ordered Ta₀.₅Nb₀.₅ (P2₁/m, monoclinic)
functional: DFT (r2SCAN)
D(E_F): 1.30 per eV per atom

Sc₂Zr₄Ga₃C₃ (C2/c, monoclinic)
functional: DFT (r2SCAN)
D(E_F): 0.33 per eV per atom